ZrTiS4 [P2/m] was studied in HSE06+D3(BJ), where its cell volume equals 117.7 Å³ and its number of atoms in the cell equals 6. Within r2SCAN+rVV10, WC-type HfS [P-6m2] is found to have a cell volume (2 atoms) of 33.94 Å³. barium aluminum niobate (Ba2AlNbO6) [Fm-3m] was studied in DFT (LDA), where its cell volume equals 488.7 Å³, its number of formula units Z equals 4 and its volume per atom equals 12.22 Å³. C54 TiGe2 [Fddd] was studied in DFT-PBE, where its cell volume (24 atoms) equals 387.5 Å³. Within MACE-MPA-0 (machine-learned potential), In4GaP3Sb2 [R3m] is found to have a cell volume (hexagonal axes, 30 atoms) of 877.3 Å³. TiAgZnSn [P4mm] was studied in PET-OMAD-S (machine-learned potential), where its cell volume (4 atoms) equals 69.22 Å³. sodium monoxide (Na2O) [Pn-3m] was studied in DFT-PBEsol, where its cell volume equals 124.8 Å³, its number of atoms in the cell equals 6 and its volume per atom equals 20.80 Å³. (SCl2)(Br2) [P2/c] was studied in r2SCAN+rVV10, where its cell volume equals 290.4 Å³ and its number of formula units Z equals 2. Within DFT-r2SCAN, Cu2PdIn [F-43m] is found to have a cell volume of 234.6 Å³ and a number of formula units Z of 4. Within DFT-r2SCAN, Cu8Ir4Te7I8 [P3m1] is found to have a cell volume (27 atoms) of 764.6 Å³. Within DFT-r2SCAN, Cs2K3Cu7P4 [P3m1] is found to have a cell volume of 405.0 Å³ and a number of formula units Z of 1. magnesium boronitride (Mg3BN3) [P4/mmm] was studied in r2SCANh, where its cell volume (7 atoms) equals 74.20 Å³. Within DFT-r2SCAN, Ba4Mg3Cd [Im-3m] is found to have a cell volume of 654.4 Å³, a number of formula units Z of 2 and a volume per atom of 40.90 Å³. Lu2CuO4 [I4/mmm] was studied in DFT-HSE06, where its cell volume equals 165.5 Å³ and its number of atoms in the cell equals 14. NbCoSi [F-43m] was studied in r2SCAN+rVV10, where its cell volume equals 174.4 Å³ and its number of formula units Z equals 4. Within DFT-r2SCAN, Rb3KPd2Te2O10 [P21/m] is found to have a cell volume (36 atoms) of 552.2 Å³. hcp elemental magnesium was studied in DFT-PBEsol, where its cell volume (2 atoms) equals 44.99 Å³. Within DFT-PBEsol, K3SbO4 [P-43n] is found to have a cell volume of 327.2 Å³ and a number of formula units Z of 2. Within OFR2, K2Rb3AuO2Te [Pmm2] is found to have a cell volume of 282.8 Å³, a number of atoms in the cell of 9 and a volume per atom of 31.42 Å³. Within DFT-PBEsol, thortveitite-type indium pyrosilicate is found to have a cell volume of 265.2 Å³, a number of atoms in the cell of 22 and a volume per atom of 12.05 Å³. Within DFT-r2SCAN, YMg4Ag2 [Cmmm] is found to have a cell volume of 311.4 Å³ and a number of formula units Z of 2. TiSnO4 [I-4m2] was studied in r2SCAN+rVV10, where its cell volume (12 atoms) equals 150.4 Å³. CaGeCO [P3m1] was studied in DFT-r2SCAN, where its cell volume equals 68.32 Å³ and its number of formula units Z equals 1. Within DFT-r2SCAN, ScGaAl2N4 [P4/mmm] is found to have a cell volume of 75.56 Å³ and a number of formula units Z of 1.